Q: What does r²SCAN give for the La2ZnSnO6 (10-14) surface [R-3] (top layer 2 O, then La2ZnSnO2)?
A: The out-of-plane displacement of outer oxygen atoms (positive away from the slab centre) is -0.19 angstrom.

Task: estimate the r2SCAN+rVV10 result for ZnScTe [R-3m].
Answer: density of states at the Fermi energy 0.25 per eV per atom

Q: What does r2SCAN+rVV10 give for Ba2PtP2 [C2/m]?
A: The shear modulus of elasticity is 32.8 GPa, the E-modulus is 83.7 GPa, the Poisson's ratio σ is 0.27, the density ρ is 6.69 g/cm³, the bulk modulus under hydrostatic loading is 61.6 GPa and the universal anisotropy is 0.18.

Task: estimate the r²SCAN result for HfMo2O8 [R-3].
Answer: density ρ 3.95 g/cm³, energy above the convex hull of competing phases 55 meV atom⁻¹ and crystal binding energy relative to isolated atoms 6.16 eV per atom